r2SCAN+rVV10 shifted to the HSE06 gap gives Rb$_{3}$Sr$_{2}$PaSe$_{6}$ (space group C2/m) an optical absorption edge at 1 μm⁻¹ (direct transitions only) of 3.24 eV, a calculated optical absorption onset relative to E$_{g}$ of 0.25 eV, an optical absorption edge at 10 μm⁻¹ (direct transitions only) of 3.30 eV, an α at 589 nm (direct transitions only) of 0.00 per μm and a limiting efficiency of a 0.5-micrometre-thick solar cell based on the direct absorption spectrum of 3.3 %. r2SCAN+rVV10 shifted to the HSE06 gap gives C$_{8}$H$_{15}$NO$_{6}$ (space group P2$_{1}$) an optical absorption edge at 1 μm⁻¹ (direct transitions only) of 6.48 eV, a calculated optical absorption onset relative to E$_{g}$ of 0.11 eV, an optical absorption edge at 10 μm⁻¹ (direct transitions only) of 6.88 eV, an α at 589 nm (direct transitions only) of 0.00 per μm and a limiting efficiency of a 0.5-micrometre-thick solar cell based on the direct absorption spectrum of 0.0 %. r2SCAN+rVV10 shifted to the HSE06 gap gives C16H22N8NiO10 (space group P-1) an optical absorption edge at 1 μm⁻¹ (direct transitions only) of 4.35 eV, a calculated optical absorption onset relative to E$_{g}$ of 0.22 eV, an optical absorption edge at 10 μm⁻¹ (direct transitions only) of 4.70 eV, an α at 589 nm (direct transitions only) of 0.00 per μm and a limiting efficiency of a 0.5-micrometre-thick solar cell based on the direct absorption spectrum of 0.0 %. r2SCAN shifted to the HSE06 gap predicts that Li2GaAlSi2O8·2H2O (space group P21) has an optical absorption edge at 1 μm⁻¹ (direct transitions only) of 7.36 eV, a calculated optical absorption onset relative to E$_{g}$ of 0.96 eV, an optical absorption edge at 10 μm⁻¹ (direct transitions only) of 7.74 eV, an α at 589 nm (direct transitions only) of 0.00 per μm and a limiting efficiency of a 0.5-micrometre-thick solar cell based on the direct absorption spectrum of 0.0 %. r2SCAN shifted to the HSE06 gap gives LaAgW$_{2}$O$_{8}$ (space group C2/m) an optical absorption edge at 1 μm⁻¹ (direct transitions only) of 4.65 eV, a calculated optical absorption onset relative to E$_{g}$ of 0.18 eV, an optical absorption edge at 10 μm⁻¹ (direct transitions only) of 5.24 eV, an α at 589 nm (direct transitions only) of 0.00 per μm and a limiting efficiency of a 0.5-micrometre-thick solar cell based on the direct absorption spectrum of 0.0 %. r2SCAN shifted to the HSE06 gap predicts that LaAlUO6 (space group P-31c) has an optical absorption edge at 1 μm⁻¹ (direct transitions only) of 3.97 eV, a calculated optical absorption onset relative to E$_{g}$ of 0.23 eV, an optical absorption edge at 10 μm⁻¹ (direct transitions only) of 4.69 eV, an α at 589 nm (direct transitions only) of 0.00 per μm and a limiting efficiency of a 0.5-micrometre-thick solar cell based on the direct absorption spectrum of 0.1 %. r2SCAN shifted to the HSE06 gap predicts that Y$_{3}$InO$_{6}$ (space group Cmc2$_{1}$) has an optical absorption edge at 1 μm⁻¹ (direct transitions only) of 4.19 eV, a calculated optical absorption onset relative to E$_{g}$ of 0.14 eV, an optical absorption edge at 10 μm⁻¹ (direct transitions only) of 4.76 eV, an α at 589 nm (direct transitions only) of 0.00 per μm and a limiting efficiency of a 0.5-micrometre-thick solar cell based on the direct absorption spectrum of 0.0 %. r2SCAN shifted to the HSE06 gap predicts that Ca10(PO4)6Te (space group P-3) has an optical absorption edge at 1 μm⁻¹ (direct transitions only) of 5.26 eV, a calculated optical absorption onset relative to E$_{g}$ of 0.62 eV, an optical absorption edge at 10 μm⁻¹ (direct transitions only) of 5.34 eV, an α at 589 nm (direct transitions only) of 0.00 per μm and a limiting efficiency of a 0.5-micrometre-thick solar cell based on the direct absorption spectrum of 0.0 %. r2SCAN+rVV10 shifted to the HSE06 gap gives C$_{6}$H$_{8}$Cl$_{2}$CuN$_{4}$ (space group P-1) an optical absorption edge at 1 μm⁻¹ (direct transitions only) of 3.54 eV, a calculated optical absorption onset relative to E$_{g}$ of 0.19 eV, an optical absorption edge at 10 μm⁻¹ (direct transitions only) of 5.32 eV, an α at 589 nm (direct transitions only) of 0.00 per μm and a limiting efficiency of a 0.5-micrometre-thick solar cell based on the direct absorption spectrum of 0.6 %. r2SCAN shifted to the HSE06 gap predicts that NdScNpO$_{6}$ (space group P-31c) (remark: 4f levels left out) has an optical absorption edge at 1 μm⁻¹ (direct transitions only) of 3.98 eV, a calculated optical absorption onset relative to E$_{g}$ of 0.09 eV, an optical absorption edge at 10 μm⁻¹ (direct transitions only) of 4.92 eV, an α at 589 nm (direct transitions only) of 0.00 per μm and a limiting efficiency of a 0.5-micrometre-thick solar cell based on the direct absorption spectrum of 0.0 %. r2SCAN+rVV10 shifted to the HSE06 gap predicts that Sr9As4S15 (space group R3m) has an optical absorption edge at 1 μm⁻¹ (direct transitions only) of 2.98 eV, a calculated optical absorption onset relative to E$_{g}$ of 0.20 eV, an optical absorption edge at 10 μm⁻¹ (direct transitions only) of 3.29 eV, an α at 589 nm (direct transitions only) of 0.00 per μm and a limiting efficiency of a 0.5-micrometre-thick solar cell based on the direct absorption spectrum of 4.5 %. r2SCAN shifted to the HSE06 gap gives LaMoO$_{5}$ (space group P2$_{1}$/c) an optical absorption edge at 1 μm⁻¹ (direct transitions only) of 3.89 eV, a calculated optical absorption onset relative to E$_{g}$ of 0.16 eV, an optical absorption edge at 10 μm⁻¹ (direct transitions only) of 5.59 eV, an α at 589 nm (direct transitions only) of 0.00 per μm and a limiting efficiency of a 0.5-micrometre-thick solar cell based on the direct absorption spectrum of 0.1 %. r2SCAN shifted to the HSE06 gap predicts that Sc2GeO5 (space group C2/c) has an optical absorption edge at 1 μm⁻¹ (direct transitions only) of 6.26 eV, a calculated optical absorption onset relative to E$_{g}$ of 0.07 eV, an optical absorption edge at 10 μm⁻¹ (direct transitions only) of 6.77 eV, an α at 589 nm (direct transitions only) of 0.00 per μm and a limiting efficiency of a 0.5-micrometre-thick solar cell based on the direct absorption spectrum of 0.0 %.